Cd3BeTe4 (I-42m), interstitial Be; hybrid DFT (HSE06) (remark: further charges may be stable); (+2/0) transition level above the valence band: 1.67 eV; (+2/0) transition level below the conduction band: 0.39 eV
PuTlSiS4 (P-1); r2SCAN+rVV10 (remark: One compound that might be among its lowest competing phases, Pu4Si3S12 (structure by analogy, space group R3c, with 38 atoms in its primitive cell), went uncalculated, so the energy above the hull may be too low); energy above the hull (EAH): 0.0 meV/atom
ZnSiP (C2/m), at 300 K; DFT (r2SCAN); lattice thermal conductivity along the a axis: 17 W m⁻¹ K⁻¹; lattice thermal conductivity along the b axis: 21 W m⁻¹ K⁻¹; c-axis lattice thermal conductivity: 4.1 W m⁻¹ K⁻¹
AuKH2F8 (C2/m); DFT (r2SCAN); shortest H–F distance: 0.95 angstrom; shortest Au–F distance: 1.91 angstrom; shortest K–F distance: 2.74 angstrom